DFT results

Ti2MoC2 (space group C2/m); r²SCAN; elastic shear modulus 99 GPa; E-modulus 254 GPa
PbSnZn2Te4 (space group C2/m); PET-MAD-S 1.6 (machine-learned potential); min. optical phonon freq. at Γ (imag. as negative) -48.77 cm⁻¹
Fe6ZnSi (space group P4/mmm); PBEsol; K0 205 GPa
Li5Ti10B24(001) surface (space group P2/m); r²SCAN; surface energy 0.22 J/m2
BaMg4Sn2 (space group P4_2/mnm); r²SCAN; real permittivity ε′ at 633 nm 1.3; imaginary part of the dielectric constant at a wavelength of 633 nm 26
Ca2PdGe3 (space group P6/mmm); r²SCAN; electron-phonon coupling strength 0.28; percentage of the electron-phonon coupling constant λ from the three lowest branches 16 %; Tc 0.00 K; superconducting critical temperature Tc (anisotropic calculation) 0.00 K; phonon-enhanced Sommerfeld coefficient 3.9 mJ/(K² mol of formula units); N(EF) for both spins 0.21 per eV per atom
PaHfMoO6 (space group P-31c); r2SCAN+U; distance to the convex hull 165 meV/atom; density 8.46 g/cm^3; energy of formation including the spin-orbit interaction -3.218 eV per atom
Ba2Sb (space group I4/mmm); PBEsol+SOC; a-axis resistivity at room temperature 99 μΩ cm; ρ (I ∥ c) at room temperature 1500 μΩ cm
BaAg2GeTeS3 (space group P1); r2SCAN+rVV10 and r2SCAN; maximum squared thickness-shear coupling factor 8.5 %; largest effective e31 of a substrate-clamped film 0.80 C/m²; energy-harvesting figure of merit FOM_max 4.5 GPa
Zr2Fe3Si (space group P63/mmc); r²SCAN (remark: without LO-TO splitting); ω_max(Γ) 365 cm⁻¹
Pt3Au2 (space group P-3m1); PBEsol; density of states within about 0.2 eV of the Fermi energy 0.977 states/eV per atom; modulus of rigidity (Hill average) 50.70 GPa; modulus of elasticity (Hill average) 142.0 GPa; elastic stiffness constant C11 357.7 GPa; elastic stiffness constant C12 197.9 GPa; elastic stiffness constant C13 178.4 GPa
glassy (HfO2)0.832(Al2O3)0.081(ZrO2)0.086; r2SCAN+rVV10 (remark: a learned potential made the glass); optical dielectric constant 4.25; static permittivity εs 20.3
Rb2K2OAt2 (space group I4/mmm); r2SCAN+rVV10; distance to the convex hull 0.0 meV/atom; density 4.34 g/cm^3; energy of formation including the spin-orbit interaction -1.350 eV per atom
La2RhIrGe2 (space group Pmc2_1); r²SCAN; elastic shear modulus 34.4 GPa; E-modulus 93.2 GPa; Poisson ratio 0.35; density 9.57 g/cm^3; B 106 GPa; universal anisotropy index A^U 0.44
Fr3MnH6 (space group Fm-3m); r²SCAN; bare conduction-electron plasma energy Ep 1.86 eV; lowest plasmon excitation energy 1.22 eV; transparency window width above the plasmon energy 2.28 eV; solar-weighted absorptance of an optically thick sample 76 %; daylight transmittance of a 10 nm film 94 %; avg. Im ε_inter for λ from 800 to 2500 nm 2.0
crystalline TiC/amorphous HfO2 interface, with 7 interfacial O atoms per nm²; r²SCAN (remark: a learned potential made the glass; this method failed its lab check); eWF 3.923 eV
SnS2 (space group Fd-3m), I atom occupying a S lattice site, substitution level 1/32; PBEsol (remark: doubtful); substitution energy E_sub 0.13 eV
Ti3O3N2 (space group Cmcm), Cr on Ti's site, site 8f at 0 0.14 0.55; r2SCAN with HSE06 band edges; photoluminescence linewidth at room temperature for recombination of a conduction-band electron with the defect in charge state 0 0.54 eV
Cd5S2SeTe2 (space group R3m); PET-OMat-S (machine-learned potential); elastic stiffness constant C44 13.17 GPa; Voigt-Reuss-Hill Poisson ratio ν_VRH 0.342; longitudinal acoustic velocity (polycrystalline average) 3.451 km/s; shear sound speed (polycrystalline) 1.692 km/s; θD from the mean sound velocity 180.5 K
NaPO3NH3 (space group P63), Na vacancy, in equilibrium with the phases into which the crystal would decompose; r2SCAN with HSE06 band edges (remark: further charges may be stable); energy of defect formation with the Fermi level at the gap centre 0.87 eV
Gd5Ge3C (space group P63/mcm), (10-12) surface; r²SCAN; work function 3.19 eV
CdZnSb3As(103) surface (space group P4_1); r²SCAN (remark: may be polar); surface energy 0.42 J/m2
1T-VSe2 (space group P-3m1); BEEF-vdW (remark: doubtful: it relaxed to a cell whose proportions differ from the given one's by over 8%); min. optical phonon freq. at Γ (imag. as negative) 135.8 cm⁻¹
CaZnSiO4·H2O (space group Cc); r2SCAN+rVV10; K0 100 GPa